First-principles data

PuTl2I2Br4 in No. 71 by r2SCAN+rVV10 -> Pu spin moment magnitude (with SOC) 3.87 Bohr magnetons
Sr3GdSb3 in Cc by r2SCAN+rVV10 -> Gd spin moment magnitude (with SOC) 7.06 Bohr magnetons